Computed values

DFT-r2SCAN gives BaAg2RuF8 [No. 10] a spacing between the uppermost valence band and the next one of like spin of 0.32 eV.
DFT-r2SCAN gives CoGe2 [Pnnm] an average interband ε₂ between 800 and 2500 nm of 15.
DFT-r2SCAN predicts that Sc3MgC [No. 12] has a V_zz(Mg) of 0.45 ×10²¹ V/m², a η of the EFG at Mg of 0.63, a Mg quadrupolar coupling constant C_Q (absolute value) of 2.14 MHz, a highest zero-field quadrupole resonance frequency of the Mg nuclei of 0.603 MHz, a V_zz(C) of 0.59 ×10²¹ V/m² and a η of the EFG at C of 0.31.
DFT-r2SCAN gives LaCuAuGa2 [No. 119] a volume per atom of 20 A^3/atom.
r2SCAN+U+rVV10 predicts that TlSrCrCl6 [No. 163] has a mean atoms-in-molecules (AIM) basin volume for Tl of 32.0 Å3, a mean atoms-in-molecules (AIM) basin volume for Sr of 19.4 Å3, a mean atoms-in-molecules (AIM) basin volume for Cr of 9.2 Å3 and a mean atoms-in-molecules (AIM) basin volume for Cl of 32.9 Å3.
r2SCAN+rVV10 predicts that TiSi2(001) (Cmcm) on an InGaZnO4(11-20) substrate (remark: this method failed a lab check: work of separation) has a work of separation per unit area of 1.60 J/m2.
HSE06+D3 gives Sc2CF2 [No. 166] (+2.25% (0001) biaxial strain) a calculated electronic band gap of 2.1 eV.
As measured, CuSe (klockmannite, P63/mmc) has a density of 5.99 g/cm³ (natural mineral). r2SCAN+D3(BJ) predicts that CuSe [Pmmn] has a mass density of 6.590 g cm⁻³, a nearest-neighbor distance averaged over all atoms of 2.394 angstrom, an a of 2.859 angstrom, a unit-cell edge length b of 3.907 angstrom, a lattice constant c of 6.431 angstrom and a mean bond length between the Se site and its 4 nearest neighbours of 2.507 angstrom.